DFT results

Ga4Sb3Bi (#25) by r²SCAN → cell volume (Z = 1) 237.1 Å³
β-LiAl (#227) by GGA-PBEsol → unit cell volume (16 atoms) 251.5 Å³
YInTe2 (R-3m) by HSE → volume of the conventional unit cell (hexagonal axes, 12 atoms) 410.0 Å³
Cs2Au2Sn (#122) by r²SCAN → conventional cell volume 753.8 Å³, number of formula units Z 4